Calculated properties

tetragonal Bi3Pd12Sn in P4/mmm
functional: r2SCAN
occupation n_4d per Pd atom: 9.3
mean energy of the filled palladium 4d states measured from the Fermi level: -3.00 eV
occupation n_5s per Sn atom: 1.4
mean energy of the filled tin 5s states measured from the Fermi level: -8.04 eV
occupation n_5p per Sn atom: 2.4
mean energy of the filled tin 5p states measured from the Fermi level: -4.58 eV

tetragonal AuNTi2Zr in P4/mmm
functional: r2SCAN
occupation n_4d per Zr atom: 3.0
mean energy of the filled zirconium 4d states measured from the Fermi level: -2.60 eV
occupation n_3d per Ti atom: 2.8
mean energy of the filled titanium 3d states measured from the Fermi level: -1.90 eV
occupation n_5d per Au atom: 9.5
mean energy of the filled gold 5d states measured from the Fermi level: -5.11 eV

tetragonal ordered MnCoNiIn0.5Al0.5 in P-4m2
functional: r2SCAN
occupation n_5s per In atom: 1.3
mean energy of the filled indium 5s states measured from the Fermi level: -6.86 eV
occupation n_5p per In atom: 2.8
mean energy of the filled indium 5p states measured from the Fermi level: -3.54 eV
occupation n_3p per Al atom: 2.7
mean energy of the filled aluminum 3p states measured from the Fermi level: -3.60 eV

tetragonal AlAuGa in P4/nmm
functional: r2SCAN
occupation n_5d per Au atom: 9.5
mean energy of the filled gold 5d states measured from the Fermi level: -6.09 eV
occupation n_4s per Ga atom: 1.2
mean energy of the filled gallium 4s states measured from the Fermi level: -6.37 eV
occupation n_4p per Ga atom: 2.1
mean energy of the filled gallium 4p states measured from the Fermi level: -3.74 eV